We ran DFT-PBEsol on B2 ScIr (#221) and found that its K_0 is 184 GPa.
We ran DFT-PBE on tetragonal HfGa4 (#123) and found that its K_0 is 84 GPa.
When rhombohedral MgOsF6 (#148) is calculated with DFT-r2SCAN, the K_0 is 27 GPa.
We ran DFT-r2SCAN on Na2BeB2O5 (C2/c) and found that its K_0 is 64 GPa.
We ran PET-OMAD-S (machine-learned potential) on AgPb3 (Pm-3m) and found that its K_0 is 47 GPa.
We ran r²SCAN+rVV10 on RbInSiS4 (I222) and found that its K_0 is 20 GPa.
We ran r²SCAN+rVV10 on monoclinic TlMn2CrO6 (#8) and found that its K_0 is 73 GPa.
When NaCu2VO4 (I-42m) (no spin) is calculated with DFT-r2SCAN, the K_0 is 99 GPa.